Calculated properties

Crystal  Space group  experimental value  Functional  Result
TlBiTe2  P63/mmc  -  DFT-r2SCAN  electronic permittivity 20.83
tetragonal Cr2FeO4  -  Cr2FeO4 (chromite, Fd-3m): refractive index 2.16 (at 589 nm)  r2SCAN+U and HSE06  electronic permittivity 4.87; ionic permittivity 10.2; refractive index 2.21; birefringence 0.145; reflectance below the gap 0.142; electronic polarisability 9.96 Å³ per formula unit
monoclinic CuBi5S8  C2, monoclinic  -  DFT-r2SCAN  electronic permittivity 13.3; ionic permittivity 83.2; refractive index 3.64; birefringence 0.495; reflectance below the gap 0.324; electronic polarisability 66.5 Å³ per formula unit
BaSrSeS  R3m  -  r2SCAN and r2SCAN+rVV10  electronic permittivity 4.60; ionic permittivity 6.70; refractive index 2.14; birefringence 0.002; reflectance below the gap 0.132; electronic polarisability 16.4 Å³ per formula unit